Calculated properties

La₂PdPt₃Al₂ in P3m1 was studied in r2SCAN, where its ω_p equals 4.40 eV, its r.m.s. Fermi speed equals 5.71 ×10⁵ m/s, its ρ_0λ product equals 15.8 ×10⁻¹⁶ Ω m², its plasma frequency along the direction where it is lowest equals 3.73 eV, its maximum plasma frequency equals 4.69 eV and its ρλ product along the best axis equals 14.2 ×10⁻¹⁶ Ω m².